PET-MAD-S 1.6 (machine-learned potential) predicts that orthorhombic TaW2MoP4 in Pmm2, No. 25 has a unit-cell volume of 118.3 Å³ and a number of formula units Z of 1.
PBEsol gives tetragonal MgAg2F8 in I422, No. 97 a unit-cell volume (22 atoms) of 283.3 Å³ and a volume per atom of 12.88 Å³.
PBE gives tetragonal Mn3Fe3Sn2 in P4mm, No. 99 a unit-cell volume of 115.0 Å³ and a number of atoms in the cell of 8.
GFN1-xTB (tight binding) gives trigonal Si2CGe in P3m1, No. 156 a unit-cell volume of 198.6 Å³ and a number of atoms in the cell of 12.
HSE06+D3 gives orthorhombic N3Cl (chlorine azide) in Cmc2_1, No. 36 a unit-cell volume of 296.2 Å³ and a number of formula units Z of 4.
r²SCAN predicts that orthorhombic CuFeO2F in Pnma, No. 62 has a unit-cell volume of 213.4 Å³ and a number of formula units Z of 4.
WC predicts that PbSnO3 in R3c has a unit-cell volume (hexagonal axes, 30 atoms) of 412.0 Å³ and a volume per atom of 13.73 Å³.
PBE0 gives Sn2SSe in Cm (remark: doubtful: the cell's symmetry or starting geometry may have kept it from a lower structure) a unit-cell volume (8 atoms) of 208.0 Å³.
r²SCAN predicts that Nb3Ni3C in Fd-3m has a unit-cell volume of 1448 Å³, a number of formula units Z of 16 and a volume per atom of 12.93 Å³.
MACE-MPA-0 (machine-learned potential) predicts that A15 Ta3Ge in Pm-3n, No. 223 has a unit-cell volume of 133.3 Å³ and a number of atoms in the cell of 8.
r²SCAN+U predicts that triclinic MnP4O11 in P-1, No. 2 has a unit-cell volume (Z = 4) of 835.8 Å³ and a volume per atom of 13.06 Å³.
PET-MAD-S 1.6 (machine-learned potential) predicts that triclinic SnGe3RuP4 in P1, No. 1 has a unit-cell volume of 172.6 Å³ and a number of formula units Z of 1.
HSE06 predicts that trigonal Cu2AuTe6 in P-31m, No. 162 has a unit-cell volume of 217.7 Å³ and a number of atoms in the cell of 9.
r²SCAN+rVV10 predicts that MgC2O4 in P21/c has a unit-cell volume (Z = 2) of 137.9 Å³.
GFN1-xTB (tight binding) predicts that Ga3AlO6 in Cm has a unit-cell volume of 221.1 Å³ and a number of formula units Z of 2.
MACE-MPA-0 (machine-learned potential) gives orthorhombic Ag2TaNbS6 in Pmc2_1, No. 26 a unit-cell volume of 478.5 Å³ and a number of atoms in the cell of 20.
r²SCAN predicts that VMnCo4Ge2 in Amm2 has a unit-cell volume of 188.3 Å³ and a number of formula units Z of 2.
r²SCAN+U gives FeTiO3 in C2/c a unit-cell volume of 432.0 Å³ and a number of atoms in the cell of 40.
r²SCAN gives Ta3RuV2N6 in P-6 a unit-cell volume (Z = 1) of 126.6 Å³ and a volume per atom of 10.55 Å³.
r²SCANh gives CuH in P63mc a unit-cell volume of 31.64 Å³ and a number of atoms in the cell of 4.
SG4 gives Ni2Pt2Al in C2/m a unit-cell volume (Z = 2) of 128.6 Å³.
r²SCAN+rVV10 gives hexagonal MgScNi in P-62m, No. 189 a unit-cell volume of 156.2 Å³, a number of formula units Z of 3 and a volume per atom of 17.35 Å³.
PBEsol gives rhombohedral Zr6MnRu3Ga2O2 in R-3m, No. 166 a unit-cell volume (hexagonal axes) of 1266 Å³, a number of formula units Z of 6 and a volume per atom of 15.07 Å³.
r²SCAN+rVV10 gives triclinic C16H24Mn3N22O10 in P-1, No. 2 a unit-cell volume (Z = 1) of 730.5 Å³.
PBEsol predicts that tetragonal CaIrAl4Si2 in P4/mmm, No. 123 has a unit-cell volume (Z = 1) of 142.4 Å³.
r²SCAN gives monoclinic Sc8Ir4ZnIn in C2/m, No. 12 a unit-cell volume (28 atoms) of 547.6 Å³.
r²SCAN+rVV10 predicts that orthorhombic Fr3MoS4 in Pmmn, No. 59 has a unit-cell volume (16 atoms) of 574.9 Å³ and a volume per atom of 35.93 Å³.
r²SCAN+D3(BJ) gives trigonal ReMoSSe3 in P3m1, No. 156 a unit-cell volume (6 atoms) of 116.8 Å³.
r²SCAN predicts that tetragonal NaDyPb2 in I4/mmm, No. 139 has a unit-cell volume of 456.2 Å³ and a number of formula units Z of 4.
r²SCAN predicts that triclinic Na7LiGe2O8 in P-1, No. 2 has a unit-cell volume of 464.4 Å³ and a number of formula units Z of 2.
r²SCAN predicts that rhombohedral La4Hg3Ga in R-3m, No. 166 has a unit-cell volume (hexagonal axes, Z = 3) of 697.0 Å³.
r²SCAN predicts that tetragonal ScHfZrN3 in I4mm, No. 107 has a unit-cell volume (Z = 2) of 139.8 Å³.